DFT results

With DFT-r2SCAN, we obtain for dolomite (CaMg(CO₃)₂) a root mean square displacement (RMSD) of calcium atoms along a single axis at 0 K of 5.0 pm and a root mean square displacement (RMSD) of calcium atoms along a single axis at 300 K of 8.9 pm.

With DFT-r2SCAN, we obtain for ordered Hg₀.₁₂₅Cd₀.₈₇₅Te (#216) a root mean square displacement (RMSD) of cadmium atoms along a single axis at 0 K of 4.9 pm, a root mean square displacement (RMSD) of cadmium atoms along a single axis at 300 K of 15.3 pm, a root mean square displacement (RMSD) of tellurium atoms along a single axis at 0 K of 4.3 pm, a root mean square displacement (RMSD) of tellurium atoms along a single axis at 300 K of 13.2 pm, a root mean square displacement (RMSD) of mercury atoms along a single axis at 0 K of 4.7 pm and a root mean square displacement (RMSD) of mercury atoms along a single axis at 300 K of 18.2 pm.